{"formula": "MnCoNi₃ intermetallic", "sg": "Cm", "xc": "MACE-MPA-0 (machine-learned potential)", "volume of the unit cell [Å³]": 113.5, "number of formula units Z": 2}
{"formula": "Sn₂STe", "sg": "R3̄m", "xc": "PET-OMAD-S (machine-learned potential)", "volume of the unit cell (hexagonal axes) [Å³]": 325.7, "number of formula units Z": 3}
{"formula": "TiPd4Sn", "sg": "C2/m", "xc": "r²SCAN", "volume of the unit cell [Å³]": 188.8, "number of formula units Z": 2}
{"formula": "cooperite (platinous sulfide)", "xc": "optB88-vdW", "volume of the unit cell (Z = 2) [Å³]": 76.79, "volume per atom [Å³]": 19.20}
{"formula": "Ba", "sg": "Im-3m", "xc": "revPBE", "volume of the unit cell (2 atoms) [Å³]": 134.1}
{"formula": "Pd₃Br₂Cl₄", "sg": "C2/m", "xc": "r²SCAN+rVV10", "volume of the unit cell (18 atoms) [Å³]": 437.2}
{"formula": "zinc beryllium telluride (ZnBeTe₂)", "sg": "P4̄m2", "xc": "r²SCAN", "volume of the unit cell (4 atoms) [Å³]": 102.1}
{"formula": "Se4TeO", "sg": "C2", "xc": "r²SCAN+rVV10", "volume of the unit cell [Å³]": 641.4, "number of formula units Z": 4}
{"formula": "Ba5Se4Te", "sg": "I4/m", "xc": "PET-OMat-S+D3(BJ) (machine-learned potential)", "volume of the unit cell [Å³]": 748.5, "number of formula units Z": 2}
{"formula": "sodium barium yttrium bromide (NaBaYBr₆)", "sg": "P3̄1c", "xc": "r²SCAN+rVV10", "volume of the unit cell [Å³]": 636.5, "number of atoms in the cell": 18}
{"formula": "tricopper germanide", "sg": "P6₃/mmc", "xc": "HSE06", "volume of the unit cell [Å³]": 102.1, "number of formula units Z": 2, "volume per atom [Å³]": 12.76}
{"formula": "Ti₃W₃CN₅", "sg": "P3m1", "xc": "LDA", "volume of the unit cell (Z = 1) [Å³]": 115.1, "volume per atom [Å³]": 9.588}
{"formula": "PtSbI", "sg": "P1̄", "xc": "r²SCAN+rVV10", "volume of the unit cell (Z = 8) [Å³]": 691.7}
{"formula": "yttrium scandium aluminum silicide (YScAl₃Si₂)", "sg": "Cm", "xc": "r²SCAN", "volume of the unit cell (14 atoms) [Å³]": 252.0}
{"formula": "zirconyl oxalate", "sg": "C2/c", "xc": "r²SCAN+rVV10", "volume of the unit cell (32 atoms) [Å³]": 398.1}
{"formula": "CsPt₃TlPb₃ intermetallic", "sg": "R3̄m", "xc": "r²SCAN", "volume of the unit cell (hexagonal axes, Z = 6) [Å³]": 1561}
{"formula": "sodium silver thallium selenide (NaAg₂TlSe₂)", "sg": "P3̄m1", "xc": "LDA", "volume of the unit cell (Z = 1) [Å³]": 133.1}
{"formula": "yttrium copper oxide (Y₂CuO₄)", "sg": "Cmce", "xc": "r²SCAN", "volume of the unit cell [Å³]": 349.7, "number of formula units Z": 4, "volume per atom [Å³]": 12.49}
{"formula": "antiperovskite Sc₃InC", "sg": "Pm3̄m", "xc": "MACE-MPA-0 (machine-learned potential)", "volume of the unit cell (Z = 1) [Å³]": 93.62, "volume per atom [Å³]": 18.72}
{"formula": "lithium nickel ruthenium oxide (Li₃Ni₂RuO₆)", "sg": "C2/m", "xc": "r²SCAN+U", "volume of the unit cell (Z = 2) [Å³]": 212.2}
{"formula": "potassium scandium chloride (KScCl₄)", "sg": "Pbcn", "xc": "r²SCAN+rVV10", "volume of the unit cell (Z = 4) [Å³]": 713.5, "volume per atom [Å³]": 29.73}
{"formula": "NiAs-type IrSn", "xc": "HISS", "volume of the unit cell [Å³]": 75.88, "number of formula units Z": 2}
{"formula": "CSi₅", "sg": "P3m1", "xc": "PBEsol", "volume of the unit cell [Å³]": 99.78, "number of atoms in the cell": 6}
{"formula": "V₃As₂Se₃", "sg": "Pm", "xc": "r²SCAN+rVV10", "volume of the unit cell [Å³]": 1548, "number of atoms in the cell": 80, "volume per atom [Å³]": 19.35}